Simulation summary

| Compound | Symmetry | Method | Shortest H–H bond length [Å] | Distance between the nearest gadolinium and hydrogen atoms [Å] |
|---|---|---|---|---|
| GdH3 | P63/mmc, hexagonal | r²SCAN | 2.10 | 2.15 |